* rock-salt titanium monocarbide (space group #225): GGA-PBE lattice parameter along the a axis 4.333 Å [measured: a = 4.329 Å (face-centred cubic)]
* Ba₅Ge₂N₆ (space group #15), Al_Ge center: r2SCAN, against HSE06's band edges donor ionisation energy (E_C − E_D) 1.45 eV, acceptor ionization energy 0.83 eV, energy separation between the deepest defect level and the nearest band edge 0.83 eV
* Zn₂TiON₂ (space group #36): r2SCAN shifted to the HSE06 gap static index of refraction (electronic only) 2.34, optical dielectric constant 5.45, RI at 589 nm 2.43, Δn(λ → ∞) 0.256, refractive-index anisotropy at 589 nm 0.300, ν_d 19
* Ca₃Cu₄Al₄ (space group #217): r2SCAN meta-GGA Im ε_inter at ħω = 0.5 eV 24, Im ε_inter at ħω = 0.75 eV 59, Im ε_inter at ħω = 1 eV 53, Im ε_inter at ħω = 1.25 eV 25, Im ε_inter at ħω = 1.5 eV 31, Im ε_inter at ħω = 2 eV 20